formula; symmetry; theory; birefringence; refractive index
PbPdF4; I4/mcm; PBE0, of the electrons alone, at long wavelengths; 0.044; 1.741
CaGeO₃; I4₁/a, No. 88; r2SCANh, of the electrons alone, at long wavelengths; 0.001; 1.813
monoclinic Li₂O₃Sn; C2/c, No. 15; r2SCANh, of the electrons alone, at long wavelengths; 0.108; 1.817
BeP₄Zn; P2₁2₁2₁, No. 19; r2SCANh, of the electrons alone, at long wavelengths; 0.123; 2.875
BaTiO(BO3)F; P63; r2SCAN, of the electrons alone, at long wavelengths; 0.048; 1.842
BaIn₂Te₄; Cccm, No. 66; r2SCAN, of the electrons alone, at long wavelengths; 0.427; 2.732
CdCu₂S₄Si; Pmn2₁, No. 31; r2SCANh, of the electrons alone, at long wavelengths; 0.052; 2.479